Simulation summary

When Sr2Pd3PtAs4 (strontium palladium platinum arsenide) (P-4m2) is calculated with DFT (r2SCAN), the electrons per atom (filled shells, Pd 4d) is 9.3, the band centre from the Fermi level (filled shells, Pd 4d) is -3.45 eV, the electrons per atom (filled shells, Pt 5d) is 9.1, the band centre from the Fermi level (filled shells, Pt 5d) is -3.39 eV, the electrons per atom (filled shells, As 4s) is 1.7 and the band centre from the Fermi level (filled shells, As 4s) is -11.35 eV.
When Ca4BiI5 (C2/m) is calculated with r²SCAN+rVV10, the electrons per atom (filled shells, Bi 6s) is 1.8, the band centre from the valence band top (filled shells, Bi 6s) is -9.76 eV, the electrons per atom (filled shells, Bi 6p) is 5.1, the band centre from the valence band top (filled shells, Bi 6p) is -1.00 eV, the electrons per atom (filled shells, I 5p) is 5.7 and the band centre from the valence band top (filled shells, I 5p) is -3.44 eV.